DFT results

Compound	Symmetry	Case	Functional	Result	observed
LaRh$_2$Ge$_2$	I4/mmm, no. 139	-	r2SCAN	crystallographic density D$_x$ 8.71 g/cc; ΔE vs. competing phases -48 meV per atom; cohesive energy 5.48 eV atom⁻¹; total DOS at the Fermi energy 0.48 per eV per atom	-
Ta$_4$B$_3$C	Cmcm, no. 63	-	PBE	crystallographic density D$_x$ 13.99 g/cc; ΔE vs. competing phases 35 meV per atom; cohesive energy 8.12 eV atom⁻¹; total DOS at the Fermi energy 0.39 per eV per atom	-
Ni5Co4Se8	F-43m	-	PBE	crystallographic density D$_x$ 6.71 g/cc; ΔE vs. competing phases 27 meV per atom; cohesive energy 4.08 eV atom⁻¹; total DOS at the Fermi energy 0.83 per eV per atom	-
uranyl selenite (UO$_2$(SeO$_3$))	P2$_1$/m, no. 11	-	r2SCAN+rVV10	crystallographic density D$_x$ 6.36 g/cc; ΔE vs. competing phases -28 meV per atom; cohesive energy 5.51 eV atom⁻¹	-
TlCu$_2$Br$_3$	Cc, no. 9	-	r2SCAN+rVV10	crystallographic density D$_x$ 6.07 g/cc; cohesive energy 3.00 eV atom⁻¹	-
AgAsSe2	P21/c	-	r2SCAN	crystallographic density D$_x$ 5.69 g/cc; cohesive energy 2.83 eV atom⁻¹	-
PbCuI$_3$	R3m, no. 160	-	r2SCAN+rVV10	crystallographic density D$_x$ 6.08 g/cc; ΔE vs. competing phases 52 meV per atom; cohesive energy 2.78 eV atom⁻¹	-
SrCuSbF	P4/nmm, no. 129	-	r2SCAN+rVV10	crystallographic density D$_x$ 5.96 g/cc; cohesive energy 4.32 eV atom⁻¹; total DOS at the Fermi energy 0.222 per eV per atom	-
U$_4$BC$_4$	I4/mmm, no. 139	-	r2SCAN	crystallographic density D$_x$ 13.04 g/cc; cohesive energy 6.83 eV atom⁻¹	-
VCrGeC	P6$_3$mc, no. 186	-	r2SCAN	crystallographic density D$_x$ 6.56 g/cc; ΔE vs. competing phases 29 meV per atom; cohesive energy 5.20 eV atom⁻¹; total DOS at the Fermi energy 0.53 per eV per atom	-
Lu$_3$Si$_4$H$_2$	P$\bar{6}$2m, no. 189	-	r2SCAN	crystallographic density D$_x$ 7.29 g/cc; cohesive energy 4.51 eV atom⁻¹; total DOS at the Fermi energy 0.43 per eV per atom	-
ZrHg3	Pm-3m	-	PBEsol	crystallographic density D$_x$ 13.79 g/cc; ⟨d$_{NN}$⟩ 3.090 Å; cell parameter a 4.370 Å; average of the 12 shortest interatomic distances from the Hg site 3.090 Å	a = 4.365 Å (ordered Cu3Au type)
LiOsO$_4$	P$\bar{1}$, no. 2	-	r2SCAN	crystallographic density D$_x$ 6.72 g/cc; ΔE vs. competing phases 63 meV per atom; cohesive energy 4.83 eV atom⁻¹	-
K2Sr(CO3)2	R-3m	-	r2SCAN	crystallographic density D$_x$ 2.90 g/cc; ΔE vs. competing phases 11 meV per atom; cohesive energy 5.40 eV atom⁻¹	-
LuMg$_3$	C2/m, no. 12	no spin	r2SCAN	crystallographic density D$_x$ 4.26 g/cc; cohesive energy 2.39 eV atom⁻¹; total DOS at the Fermi energy 0.663 per eV per atom	-
VBr2	P-3m1	-	r2SCAN+U+rVV10	crystallographic density D$_x$ 4.56 g/cc; ΔE vs. competing phases -220 meV per atom	density 4.61 g/cm³ (X-ray density)
EuBi$_2$O$_4$	C2/m, no. 12	-	r2SCAN+rVV10	crystallographic density D$_x$ 8.41 g/cc; cohesive energy 4.61 eV atom⁻¹; total DOS at the Fermi energy 0.70 per eV per atom	-
Li$_2$PdIn	F$\bar{4}$3m, no. 216	-	LDA	crystallographic density D$_x$ 6.48 g/cc; total DOS at the Fermi energy 0.36 per eV per atom	-
AgHF$_3$	Pnma, no. 62	-	r2SCAN	crystallographic density D$_x$ 4.64 g/cc; cohesive energy 3.00 eV atom⁻¹	-
Ca$_2$Co$_3$Fe$_2$O$_{10}$	P1, no. 1	-	r2SCAN	crystallographic density D$_x$ 4.61 g/cc; ΔE vs. competing phases 40 meV per atom; cohesive energy 5.17 eV atom⁻¹	-
Ir$_4$Pd$_2$P$_3$	I4/mmm, no. 139	-	r2SCAN	crystallographic density D$_x$ 13.60 g/cc; ΔE vs. competing phases 5 meV per atom; cohesive energy 5.71 eV atom⁻¹; total DOS at the Fermi energy 0.25 per eV per atom	-
KCrSnO$_4$	Pm, no. 6	-	r2SCAN	crystallographic density D$_x$ 4.40 g/cc; ΔE vs. competing phases 11 meV per atom; cohesive energy 4.76 eV atom⁻¹	-
wurtzite beryllium telluride	-	-	r2SCAN	crystallographic density D$_x$ 5.01 g/cc; ΔE vs. competing phases 6 meV per atom; cohesive energy 3.49 eV atom⁻¹	BeTe (F-43m): cohesive energy 661 kJ/mol (heats of formation); BeTe (zincblende, F-43m): density 5.09 g/cm³ (calculated density)
Tl2PdCl6	Fm-3m	-	r2SCAN	crystallographic density D$_x$ 5.11 g/cc; ΔE vs. competing phases -28 meV per atom; cohesive energy 2.71 eV atom⁻¹	-